Ba2N (R-3m, No. 166), +1% isotropic strain within the (0001) plane by PBEsol -> frequency of the lowest Γ-point optical mode (negative values denote imaginary frequencies) 59.69 1/cm
ordered AlAs0.5Sb0.5 (P-4m2, No. 115) by PBEsol -> frequency of the lowest Γ-point optical mode (negative values denote imaginary frequencies) 73.25 1/cm
WTaNb2C4 (P4/mmm) by r2SCAN -> frequency of the lowest Γ-point optical mode (negative values denote imaginary frequencies) 117.1 1/cm
rhombohedral NaN3, pressurized to 9 GPa by PET-OMat-S (machine-learned potential) -> frequency of the lowest Γ-point optical mode (negative values denote imaginary frequencies) 140.9 1/cm
AlCoFe2 (P4/mmm, No. 123) by PBE -> frequency of the lowest Γ-point optical mode (negative values denote imaginary frequencies) 187.7 1/cm
CuAgAs2S2 (Pmc21, No. 26) by PET-OMAD-S (machine-learned potential) -> frequency of the lowest Γ-point optical mode (negative values denote imaginary frequencies) 28.79 1/cm
zinc-blende BN, +3% isotropic strain within the (110) plane by PBEsol -> frequency of the lowest Γ-point optical mode (negative values denote imaginary frequencies) 932.7 1/cm, lattice thermal conductivity at 300 K, averaged over x, y and z 605.1 W/m-K, directionally averaged lattice thermal conductivity at 300 K without isotope scattering 1258 W/m-K [lab value: unstrained BN (cubic, F-43m): thermal conductivity = 6 W/(cm K) (300 K)]
cubic Ag2O (Pn-3m, No. 224), pressurized to 6 GPa by PBEsol -> frequency of the lowest Γ-point optical mode (negative values denote imaginary frequencies) 41.83 1/cm
Sn2Ni3Te2 (R-3m, No. 166) by PET-MAD-S 1.6 (machine-learned potential) -> frequency of the lowest Γ-point optical mode (negative values denote imaginary frequencies) -67.32 1/cm
MgZnSe2 (P3m1) by PBE -> frequency of the lowest Γ-point optical mode (negative values denote imaginary frequencies) 49.24 1/cm, mean clamped-ion dielectric constant 5.869, directionally averaged long-wavelength refractive index 2.423
TiTaCu2 (Pmmm) by PET-OMat-S (machine-learned potential) -> frequency of the lowest Γ-point optical mode (negative values denote imaginary frequencies) 101.5 1/cm
TaW2Mo (F-43m) by PET-OMAD-S (machine-learned potential) -> frequency of the lowest Γ-point optical mode (negative values denote imaginary frequencies) 165.0 1/cm
Pt5Li (P6/mmm, No. 191) by r2SCAN -> frequency of the lowest Γ-point optical mode (negative values denote imaginary frequencies) -79.10 1/cm
NaNO2 (Imm2), -1% biaxial strain in the (010) plane by PBEsol -> frequency of the lowest Γ-point optical mode (negative values denote imaginary frequencies) 131.0 1/cm
ordered Mg0.5Cd0.5Te (P-4m2, No. 115) by PBEsol -> frequency of the lowest Γ-point optical mode (negative values denote imaginary frequencies) 42.56 1/cm, mean clamped-ion dielectric constant 6.975, lattice thermal conductivity at 300 K, averaged over x, y and z 5.043 W/m-K, lattice thermal conductivity perpendicular to the c axis at 300 K 5.234 W/m-K, lattice thermal conductivity κ_L along c at 300 K 4.661 W/m-K, directionally averaged lattice thermal conductivity at 300 K without isotope scattering 5.140 W/m-K
ordered In0.5Ga0.5Sb (P3m1, No. 156), -3% axial strain in the [11-20] direction by PET-OMAD-S (machine-learned potential) -> frequency of the lowest Γ-point optical mode (negative values denote imaginary frequencies) 31.19 1/cm